- Ca2Pt4Al3Sn (space group P-4m2): DFT-r2SCAN principal component of the electric field gradient at the calcium site 1.22 ×10²¹ V/m², quadrupole asymmetry parameter for calcium 0.40, Ca NQCC (absolute value) 1.20 MHz, frequency of the uppermost Ca NQR line 0.253 MHz, principal component of the electric field gradient at the tin site -3.43 ×10²¹ V/m², quadrupole asymmetry parameter for tin 0.00